Q: What does r2SCAN give for ordered LaIn₀.₂Ga₀.₈ [P4/mmm, #123]?
A: The number of electrons in occupied 5d states per La atom is 2.2, the centre of gravity of the occupied La 5d states with respect to the Fermi energy is -1.89 eV, the number of electrons in occupied 4f states per La atom is 0.2, the centre of gravity of the occupied La 4f states with respect to the Fermi energy is -1.00 eV, the number of electrons in occupied 5s states per In atom is 1.2 and the centre of gravity of the occupied In 5s states with respect to the Fermi energy is -5.30 eV.

Task: estimate the r2SCAN+U+rVV10 result for Tl₂Cu₃NpF₁₂ [R3̄m, #166].
Answer: number of electrons in occupied 6s states per Tl atom 1.9, barycentre of the filled part of the Tl 6s band referenced to the valence band edge Ev -4.35 eV, number of electrons in occupied 6p states per Tl atom 0.3, barycentre of the filled part of the Tl 6p band referenced to the valence band edge Ev -4.75 eV, number of electrons in occupied 3d states per Cu atom 9.1 and barycentre of the filled part of the Cu 3d band referenced to the valence band edge Ev -4.28 eV

Q: What does r2SCAN give for HfNi₄Al₃ [R3̄m, #166]?
A: The number of electrons in occupied 5d states per Hf atom is 3.2, the centre of gravity of the occupied Hf 5d states with respect to the Fermi energy is -3.23 eV, the number of electrons in occupied 3d states per Ni atom is 8.9, the centre of gravity of the occupied Ni 3d states with respect to the Fermi energy is -2.41 eV, the number of electrons in occupied 3p states per Al atom is 2.4 and the centre of gravity of the occupied Al 3p states with respect to the Fermi energy is -4.15 eV.

Q: What does r2SCAN give for Zn3Se2S [Cc]?
A: The number of electrons in occupied 3d states per Zn atom is 10, the barycentre of the filled part of the Zn 3d band referenced to the valence band edge Ev is -6.35 eV, the number of electrons in occupied 4p states per Se atom is 5.2, the barycentre of the filled part of the Se 4p band referenced to the valence band edge Ev is -2.38 eV, the number of electrons in occupied 3p states per S atom is 5.2 and the barycentre of the filled part of the S 3p band referenced to the valence band edge Ev is -2.93 eV.

Task: estimate the r2SCAN+rVV10 result for Ra₄Hf₃S₁₀ [I4/mmm, #139].
Answer: number of electrons in occupied 5d states per Hf atom 2.7, number of electrons in occupied 3p states per S atom 5.0 and barycentre of the filled part of the S 3p band referenced to the valence band edge Ev -2.16 eV

Q: What does r2SCAN give for YS₂ [Pnma, #62]?
A: The number of electrons in occupied 4d states per Y atom is 1.8, the number of electrons in occupied 3p states per S atom is 4.6 and the barycentre of the filled part of the S 3p band referenced to the valence band edge Ev is -3.32 eV.

Task: estimate the r2SCAN result for NaCeO(AsO₄) [C2/c, #15].
Answer: number of electrons in occupied 4p states per As atom 1.2, barycentre of the filled part of the As 4p band referenced to the valence band edge Ev -4.47 eV, number of electrons in occupied 2p states per O atom 4.8 and barycentre of the filled part of the O 2p band referenced to the valence band edge Ev -1.99 eV

Q: What does r2SCAN give for GdY₃Ag₄ [P4/mmm, #123]?
A: The number of electrons in occupied 5d states per Gd atom is 2.2, the centre of gravity of the occupied Gd 5d states with respect to the Fermi energy is -1.91 eV, the number of electrons in occupied 4f states per Gd atom is 7.0, the centre of gravity of the occupied Gd 4f states with respect to the Fermi energy is -5.90 eV, the number of electrons in occupied 4d states per Y atom is 2.1 and the centre of gravity of the occupied Y 4d states with respect to the Fermi energy is -1.90 eV.

Q: What does r2SCAN give for Hf₂Ti₄Al₃N₃ [C2/c, #15]?
A: The number of electrons in occupied 2p states per N atom is 4.1 and the centre of gravity of the occupied N 2p states with respect to the Fermi energy is -5.54 eV.

Q: What does r2SCAN give for CsBi(SeO4)2 [R-3]?
A: The number of electrons in occupied 4p states per Se atom is 1.4, the barycentre of the filled part of the Se 4p band referenced to the valence band edge Ev is -5.42 eV, the number of electrons in occupied 2p states per O atom is 4.9 and the barycentre of the filled part of the O 2p band referenced to the valence band edge Ev is -2.38 eV.

Task: estimate the r2SCAN result for K₂RaAm₂O₇ [I4/mmm, #139].
Answer: number of electrons in occupied 3p states per K atom 6.0, barycentre of the filled part of the K 3p band referenced to the valence band edge Ev -12.46 eV, number of electrons in occupied 6d states per Am atom 1.6, barycentre of the filled part of the Am 6d band referenced to the valence band edge Ev -3.21 eV, number of electrons in occupied 5f states per Am atom 5.8 and barycentre of the filled part of the Am 5f band referenced to the valence band edge Ev -1.36 eV

Q: What does r2SCAN+rVV10 give for C₁₀H₁₂ClNO [P1̄, #2]?
A: The number of electrons in occupied 2p states per C atom is 2.8, the barycentre of the filled part of the C 2p band referenced to the valence band edge Ev is -4.80 eV, the number of electrons in occupied 1s states per H atom is 0.7, the barycentre of the filled part of the H 1s band referenced to the valence band edge Ev is -5.44 eV, the number of electrons in occupied 2p states per O atom is 4.7 and the barycentre of the filled part of the O 2p band referenced to the valence band edge Ev is -3.61 eV.